Computed values

Crystal	Symmetry	Functional	Result
orthorhombic Ga4IrRhY2	#38	r2SCAN	energy above the convex hull 24 meV/atom; cohesive energy Ec 4.86 eV/atom; DOS at EF 0.63 per eV per atom; γ_bare 11.76 mJ/(mol K²); ρ 8.59 g/cm^3; E_form (SOC) -0.840 eV/atom
rhombohedral InCu9Mg2	#166	r2SCAN	energy above the convex hull 61 meV/atom; cohesive energy Ec 3.44 eV/atom; DOS at EF 0.36 per eV per atom; γ_bare 10.1 mJ/(mol K²); ρ 7.34 g/cm^3
SrAu2Bi2	I4/mmm	r2SCAN+rVV10	energy above the convex hull 63 meV/atom; cohesive energy Ec 3.38 eV/atom; DOS at EF 0.36 per eV per atom; γ_bare 4.25 mJ/(mol K²); ρ 10.82 g/cm^3; E_form (SOC) -0.427 eV/atom
orthorhombic Pt5Y3	#65	r2SCAN	energy above the convex hull 107 meV/atom; cohesive energy Ec 6.24 eV/atom; DOS at EF 0.31 per eV per atom; γ_bare 5.76 mJ/(mol K²); ρ 13.27 g/cm^3; E_form (SOC) -1.088 eV/atom
Pd6SnB2	C2/m	r2SCAN	energy above the convex hull 71 meV/atom; cohesive energy Ec 4.76 eV/atom; DOS at EF 0.31 per eV per atom; γ_bare 6.57 mJ/(mol K²); ρ 9.92 g/cm^3; E_form (SOC) -0.285 eV/atom
tetragonal Rh3RuSr2Si4	#115	r2SCAN	energy above the convex hull 0.0 meV/atom; cohesive energy Ec 5.42 eV/atom; DOS at EF 0.30 per eV per atom; γ_bare 7.1 mJ/(mol K²); ρ 6.41 g/cm^3
hexagonal CuTi6Se2	#189	r2SCAN	energy above the convex hull 26 meV/atom; cohesive energy Ec 4.75 eV/atom; DOS at EF 0.54 per eV per atom; γ_bare 11.52 mJ/(mol K²); ρ 5.96 g/cm^3
orthorhombic Ir6Ti5Zr	#71	r2SCAN	energy above the convex hull 24 meV/atom; cohesive energy Ec 6.93 eV/atom; DOS at EF 0.65 per eV per atom; γ_bare 18.4 mJ/(mol K²); ρ 13.43 g/cm^3; E_form (SOC) -0.940 eV/atom
tetragonal PbRuPu2	#123	r2SCAN	energy above the convex hull 46 meV/atom; cohesive energy Ec 4.23 eV/atom; DOS at EF 0.98 per eV per atom; γ_bare 9.24 mJ/(mol K²); ρ 13.75 g/cm^3; E_form (SOC) -0.361 eV/atom
tetragonal SnYOS2	#129	r2SCAN+rVV10	energy above the convex hull 73 meV/atom; cohesive energy Ec 5.33 eV/atom; DOS at EF 0.13 per eV per atom; γ_bare 1.55 mJ/(mol K²); ρ 4.78 g/cm^3; E_form (SOC) -1.969 eV/atom
monoclinic Au4Mg7Ba3	#12	r2SCAN	energy above the convex hull 52 meV/atom; cohesive energy Ec 2.74 eV/atom; DOS at EF 0.61 per eV per atom; γ_bare 20.3 mJ/(mol K²); ρ 6.19 g/cm^3; E_form (SOC) -0.483 eV/atom
orthorhombic Al2GaLa6	#71	r2SCAN	energy above the convex hull 85 meV/atom; cohesive energy Ec 4.04 eV/atom; DOS at EF 1.14 per eV per atom; γ_bare 24.21 mJ/(mol K²); ρ 5.51 g/cm^3
Ag2Cr2RhS6	C2/m	r2SCAN	energy above the convex hull 68 meV/atom; cohesive energy Ec 3.89 eV/atom; DOS at EF 0.13 per eV per atom; γ_bare 3.4 mJ/(mol K²); ρ 4.61 g/cm^3
hexagonal InAu2Ca	#194	r2SCAN	energy above the convex hull 1 meV/atom; cohesive energy Ec 3.51 eV/atom; DOS at EF 0.37 per eV per atom; γ_bare 3.52 mJ/(mol K²); ρ 10.26 g/cm^3; E_form (SOC) -0.683 eV/atom
TaAgZn2	P4/mmm	r2SCAN	energy above the convex hull 80 meV/atom; cohesive energy Ec 3.48 eV/atom; DOS at EF 0.32 per eV per atom; γ_bare 3.00 mJ/(mol K²); ρ 11.15 g/cm^3; E_form (SOC) -0.039 eV/atom
FeRuIrSi	F-43m	r2SCAN	energy above the convex hull 28 meV/atom; cohesive energy Ec 6.13 eV/atom; DOS at EF 0.53 per eV per atom; γ_bare 5.04 mJ/(mol K²); ρ 12.13 g/cm^3; E_form (SOC) -0.435 eV/atom